First-principles data

1. HgZn2S2Te (P3m1): PBEsol (remark: doubtful) c-axis component of the lattice thermal conductivity tensor at 300 K 1.800 W/(m·K)
2. Cd₃ZnSeTe₃ (R3m): r²SCAN (remark: doubtful) c-axis component of the lattice thermal conductivity tensor at 300 K 3.187 W/(m·K)